Computed values

BaMnRhO6 (space group P312) (at 600 K) was studied in r2SCAN, where its lattice thermal conductivity within one 100 nm grain (a) equals 3.0 W/(m K), its lattice thermal conductivity within one 100 nm grain (b) equals 3.0 W/(m K) and its lattice thermal conductivity within one 100 nm grain (c) equals 1.3 W/(m K).
Within r2SCAN, orthorhombic Pr2SnS5 (space group Pbam) (at T = 600 K) is found to have a lattice thermal conductivity within one 100 nm grain (a) of 0.69 W/(m K), a lattice thermal conductivity within one 100 nm grain (b) of 0.94 W/(m K) and a lattice thermal conductivity within one 100 nm grain (c) of 1.4 W/(m K).
tetragonal SiTe2 (space group I-42d) (at T = 300 K) was studied in r²SCAN+rVV10, where its lattice thermal conductivity within one 100 nm grain (a) equals 2.2 W/(m K), its lattice thermal conductivity within one 100 nm grain (b) equals 2.2 W/(m K) and its lattice thermal conductivity within one 100 nm grain (c) equals 2.5 W/(m K).
ZnIrTaO6 (space group P42nm) (at 600 K) was studied in r2SCAN, where its lattice thermal conductivity within one 100 nm grain (a) equals 2.5 W/(m K), its lattice thermal conductivity within one 100 nm grain (b) equals 2.5 W/(m K) and its lattice thermal conductivity within one 100 nm grain (c) equals 2.2 W/(m K).
Within r2SCAN, LiAlAs2O7 (space group C2) (at 600 K) is found to have a lattice thermal conductivity within one 100 nm grain (a) of 2.5 W/(m K), a lattice thermal conductivity within one 100 nm grain (b) of 2.2 W/(m K) and a lattice thermal conductivity within one 100 nm grain (c) of 2.7 W/(m K).
Within r²SCAN+U, SrZnMn(PO4)2 (space group P-1) (at 300 K) is found to have a lattice thermal conductivity within one 100 nm grain (a) of 1.9 W/(m K), a lattice thermal conductivity within one 100 nm grain (b) of 1.7 W/(m K) and a lattice thermal conductivity within one 100 nm grain (c) of 1.7 W/(m K).
Within r2SCAN, olivine Mn2GeS4 (at T = 300 K) is found to have a lattice thermal conductivity within one 100 nm grain (a) of 1.2 W/(m K), a lattice thermal conductivity within one 100 nm grain (b) of 1.7 W/(m K) and a lattice thermal conductivity within one 100 nm grain (c) of 2.1 W/(m K).
tetragonal CuAl3As2Se2 (space group P-4m2) (at T = 300 K) was studied in r2SCAN, where its lattice thermal conductivity within one 100 nm grain (a) equals 6.5 W/(m K), its lattice thermal conductivity within one 100 nm grain (b) equals 6.5 W/(m K) and its lattice thermal conductivity within one 100 nm grain (c) equals 1.9 W/(m K).
Within r2SCAN, monoclinic LiDyP4O12 (space group C2/c) (at T = 300 K) is found to have a lattice thermal conductivity within one 100 nm grain (a) of 2.2 W/(m K), a lattice thermal conductivity within one 100 nm grain (b) of 2.3 W/(m K) and a lattice thermal conductivity within one 100 nm grain (c) of 1.9 W/(m K).
Within r2SCAN, rhombohedral In6IrO12 (space group R-3) (at T = 300 K) is found to have a lattice thermal conductivity within one 100 nm grain (a) of 2.2 W/(m K), a lattice thermal conductivity within one 100 nm grain (b) of 2.2 W/(m K) and a lattice thermal conductivity within one 100 nm grain (c) of 3.2 W/(m K).
orthorhombic Ba2GaSbS5 (space group Pnma) (at T = 600 K) was studied in r²SCAN+rVV10, where its lattice thermal conductivity within one 100 nm grain (a) equals 0.68 W/(m K), its lattice thermal conductivity within one 100 nm grain (b) equals 0.70 W/(m K) and its lattice thermal conductivity within one 100 nm grain (c) equals 0.66 W/(m K).
Within r2SCAN, NASICON-type BaTi4(PO4)6 (at T = 300 K) is found to have a lattice thermal conductivity within one 100 nm grain (a) of 1.6 W/(m K), a lattice thermal conductivity within one 100 nm grain (b) of 1.6 W/(m K) and a lattice thermal conductivity within one 100 nm grain (c) of 1.9 W/(m K).
Within r2SCAN, BaLa2Ta2N6 (space group I4/mmm) (at 600 K) is found to have a lattice thermal conductivity within one 100 nm grain (a) of 3.2 W/(m K), a lattice thermal conductivity within one 100 nm grain (b) of 3.2 W/(m K) and a lattice thermal conductivity within one 100 nm grain (c) of 1.1 W/(m K).
Within r2SCAN, monoclinic Tb2Te4O11 (space group C2/c) (at T = 600 K) is found to have a lattice thermal conductivity within one 100 nm grain (a) of 1.7 W/(m K), a lattice thermal conductivity within one 100 nm grain (b) of 1.3 W/(m K) and a lattice thermal conductivity within one 100 nm grain (c) of 1.2 W/(m K).
Within r2SCAN, Sr2Fe2OS2F2 (space group I4/mmm) (at 300 K) is found to have a lattice thermal conductivity within one 100 nm grain (a) of 2.8 W/(m K), a lattice thermal conductivity within one 100 nm grain (b) of 2.8 W/(m K) and a lattice thermal conductivity within one 100 nm grain (c) of 1.1 W/(m K).
tetragonal ordered FeSe0.5S0.5 (space group P4mm) (at T = 600 K) was studied in r²SCAN+rVV10, where its lattice thermal conductivity within one 100 nm grain (a) equals 2.7 W/(m K), its lattice thermal conductivity within one 100 nm grain (b) equals 2.7 W/(m K) and its lattice thermal conductivity within one 100 nm grain (c) equals 0.44 W/(m K).